We ran DFT (r2SCAN) on KScTeSe (P1) and found that its ΔHf is -1.67 eV atom⁻¹.
We ran DFT-PBEsol on PbCd2SSe2 (Imm2) and found that its ΔHf is -0.46 eV atom⁻¹.